r²SCAN predicts that PtAgAu4 (space group Cmc21) has a reflectance (450 nm) of 55 %, a reflectance (550 nm) of 61 %, a reflectance (633 nm) of 65 % and a reflectance (650 nm) of 67 %.